First-principles data

Task: estimate the DFT-r2SCAN result for GdMg2 (space group Fd-3m).
Answer: shear modulus 23.5 GPa, Young's modulus 59.4 GPa, Poisson ratio 0.27, density 4.30 g/cm³, hydrostatic bulk modulus 42.4 GPa and universal anisotropy index 0.18

Task: estimate the DFT-r2SCAN result for La2AgIn3 (space group P3m1).
Answer: shear modulus 35.4 GPa, Young's modulus 88.2 GPa, Poisson ratio 0.25, density 7.25 g/cm³, hydrostatic bulk modulus 56.4 GPa and universal anisotropy index 0.37

Q: What does DFT-r2SCAN give for Ti10Si3B17 (space group Cmcm)?
A: The shear modulus is 225 GPa and the Young's modulus is 510 GPa.

Task: estimate the r2SCAN+rVV10 result for KMgSb (space group P4/nmm).
Answer: shear modulus 16.4 GPa, Young's modulus 40.8 GPa, Poisson ratio 0.25, density 3.27 g/cm³, hydrostatic bulk modulus 26.5 GPa and universal anisotropy index 0.60